At the DD-RSH-CAM, as a correction to r2SCAN+rVV10 level, the (1 1 2) facet of tetragonal B1 P1 Si2 (I-42d, no. 122) (remark: about 0.5 eV less on a face of like energy) shows a surface DD-RSH-CAM electron affinity of 4.58 eV and a DD-RSH-CAM ionization potential of the most stable surface of 5.49 eV.